Calculated properties

compound; symmetry; case; theory; result
ZrSnO4; Cmmm; temperature: 300; Boltzmann equation in the hybrid HSE06; "mean lattice thermal conductivity at 300 K by the Boltzmann equation in HSE06 30.17 W/(m K); lattice thermal conductivity in its worst direction at 300 K by the Boltzmann equation in HSE06 24.19 W/(m K); ratio of the best direction's lattice thermal conductivity to the worst's at 300 K by the Boltzmann equation in HSE06 1.68; mean width of the phonons, as a share of their frequency, at 300 K by the Boltzmann equation in HSE06 1.27 %; share of the lattice thermal conductivity that is tunnelling between modes at 300 K by the Boltzmann equation in HSE06 1.00 %"
Cd2TeSe; R3m; temperature: 300; Boltzmann equation in the hybrid HSE06; "mean lattice thermal conductivity at 300 K by the Boltzmann equation in HSE06 5.22 W/(m K); lattice thermal conductivity in its worst direction at 300 K by the Boltzmann equation in HSE06 5.08 W/(m K); ratio of the best direction's lattice thermal conductivity to the worst's at 300 K by the Boltzmann equation in HSE06 1.04; mean width of the phonons, as a share of their frequency, at 300 K by the Boltzmann equation in HSE06 2.68 %"